- tetragonal NiCaSi$_{3}$ (I4mm): r2SCAN, harmonic, at constant volume harmonic heat capacity at 298 K by r2SCAN 110.5 J/(mol K)